First-principles data

With r²SCAN, we obtain for LaZn5Ga7 in Imm2 a field gradient Vzz (La) of 1.12 ×10²¹ V/m², a field gradient's asymmetry (La) of 0.21, a quadrupole coupling size (La) of 5.56 MHz and a highest NQR line (La) of 1.19 MHz.